DFT (r2SCAN) predicts that Sr4MgFe2O6S2 [P-4m2] (at 600 K) has a cubic force at classical thermal amplitudes (% of harmonic) of 23, a four-phonon scattering as a percentage of all scattering of heat-carrying phonons of 12 and a Wigner coherence term as a percentage of total κ_L of 20.

TPSS predicts that Al2NP [Pmn2_1] ((001) plane strained biaxially by +3%, remaining dimensions unchanged) has a computed band gap of 0.2 eV.

DFT (r2SCAN) predicts that SrSnO3 (strontium stannate) [C2/m] has a ∂E_g/∂p of 55.7 meV/GPa, a computed band gap volume deformation potential of -6.15 eV, a computed derivative of the smallest direct gap with respect to ln V of -6.70 eV and a bulk modulus B of 110 GPa.

DFT (r2SCAN) predicts that Ga2CuPdSc4 [R-3m] has a R at λ = 450 nm of 38 %, a R at λ = 550 nm of 42 %, a R at λ = 633 nm of 43 % and a R at λ = 650 nm of 42 %.

PET-OMat-S (machine-learned potential) gives Mg3Zn2S5 [R3m] a heat of formation of -1.2 eV atom⁻¹.

r2SCAN+rVV10 predicts that a-C0.81H0.19 (density 2.819 g/cm³) (remark: a learned potential made the glass; the glass is under strong stress) has an isochoric specific heat capacity from harmonic phonons at 100 K of 0.0700 J g⁻¹ K⁻¹, an isochoric specific heat capacity from harmonic phonons at 150 K of 0.188 J g⁻¹ K⁻¹, an isochoric specific heat capacity from harmonic phonons at 200 K of 0.343 J g⁻¹ K⁻¹, an isochoric specific heat capacity from harmonic phonons at 250 K of 0.517 J g⁻¹ K⁻¹, an isochoric specific heat capacity from harmonic phonons at 300 K of 0.697 J g⁻¹ K⁻¹ and an isochoric specific heat capacity from harmonic phonons at 400 K of 1.04 J g⁻¹ K⁻¹.

DFT (r2SCAN) predicts that Ag3Cu7 [P4/mmm] has an average Bader volume per Cu atom of 11.7 Å³ and an average Bader volume per Ag atom of 16.8 Å³.

r2SCAN with HSE06 band edges gives GaNi/HfO2 (remark: a learned potential made the glass; doubtful) a hole Schottky barrier of 3.786 eV.

SevenNet-0 (machine-learned potential) gives Nb3TaC2N2 [P3m1] an elastic constant C44 of 92.65 GPa, a Poisson's ratio (Hill) of 0.305, an isotropic aggregate V_P of 6.824 km/s, a polycrystalline transverse sound velocity of 3.616 km/s and a Debye temperature Θ_D from the average sound velocity of 533.7 K.

DFT (r2SCAN) gives Mo2TbKO8 [Pbcn] a heat of formation of -2.6 eV atom⁻¹.

r2SCAN shifted to the HSE06 gap predicts that κ-aluminium oxide has a refractive index n along [100] at λ = 589 nm of 1.71, a refractive index for 589 nm light polarised parallel to the b-axis of 1.71 and a c-axis refractive index at 589 nm of 1.70. As measured, Al2O3 (hexagonal-rhombohedral, R-3c) has a refractive index of 1.76 (ceramic, along c). As measured, Al2O3 (phase not stated) has a refractive index of 1.77 (at 1000 nm, in the basal plane).

r2SCAN+rVV10 gives CuAs4S3Cl [Pbcm] a ΔE_hull of 14 meV/atom, an atomization energy per atom of 3.27 eV atom⁻¹ and a theoretical density of 3.81 g/cm^3.

DFT (r2SCAN) gives La2BaSi6 [P6/mmm] (remark: metallic, and in good metals electrons carry most of the heat) a Pugh's ratio B/G of 2.77, a compressional wave velocity of 4.70 km/s, a transverse elastic wave velocity v_t of 2.32 km/s, a mean acoustic wave velocity of 2.60 km/s, a Debye temperature of 273 K and an amorphous limit of the lattice thermal conductivity of 0.65 W/m·K.

rVV10 predicts that PtZrHfTe6 [P3m1] has a frequency of the lowest Γ-point optical mode (negative values denote imaginary frequencies) of 20.30 1/cm.

DFT (r2SCAN) predicts that NH4BePO4 (ammonium beryllium phosphate) [Pna2_1] has an electron polaron coupling constant α of 2.64, an electron polaron binding energy E_p of 215 meV, a m*_pol (electron) of 0.92 mₑ, a hole polaron coupling constant (Froehlich alpha) of 7.03 and an average LO phonon energy of 79 meV.

r2SCAN with HSE06 band edges predicts that the germanium self-interstitial in CaGe2O5 [P-1] (remark: further charges may be stable) has a ZPL energy for electron capture by the +3 charge state of 2.59 eV, a lattice relaxation energy for electron capture by the +3 charge state of 1.60 eV, a mean phonon energy ħω for electron capture at q = +3 of 42 meV, a classical electron capture barrier ΔE_b (initial charge +3) of 0.15 eV, a luminescence band maximum for radiative capture of an electron by the defect with charge +3 of 0.99 eV and a free-to-bound emission linewidth at 300 K (electron capture in charge state +3) of 0.75 eV.